crystal & space group & method & remark & result \\
\hline
Hf3N2 & C2/m & HSE06+D3(BJ) & - & computed electronic band gap 0.00 eV \\
magnesium titanium oxide Mg5Ti13O30 & Cm & r2SCAN+U & - & μ0M 0.042 T \\
LaMg6Ga2 & P4/mmm & DFT (r2SCAN) & - & density of electronic states at εF 0.35 per eV per atom \\
CuMgO2 & Cmme & hybrid DFT (HSE06) & - & maximum magnitude of the atomic-sphere moment μ(Cu) 0.71 μ_B; maximum magnitude of the atomic-sphere moment μ(O) 0.12 μ_B \\
intermetallic Ti2Ru3Al & P4/mmm & optB88-vdW & - & computed electronic band gap 0.00 eV \\
lanthanum molybdenum carbide La2Mo2C3 & P21/c & DFT (r2SCAN) & - & number of electrons in occupied 5d states per La atom 2.1; number of electrons in occupied 4f states per La atom 0.2; barycentre of the filled part of the La 4f band referenced to the Fermi energy -1.99 eV; number of electrons in occupied 4d states per Mo atom 5.0; barycentre of the filled part of the Mo 4d band referenced to the Fermi energy -3.26 eV; number of electrons in occupied 2p states per C atom 3.1 \\
rubidium samarium holmium selenide Rb2SmHoSe4 & P2/m & hybrid DFT (HSE06) & 4f levels left out & computed smallest valence-to-conduction band separation at the same k-point 2.66 eV \\
cubic SrCl2(111) on cubic InAs(110) & - & r2SCAN+rVV10 with HSE06 band edges & - & valence band offset ΔEv (positive if lower in InAs) -3.25 eV; conduction band offset ΔEc (positive if lower in InAs) 3.11 eV \\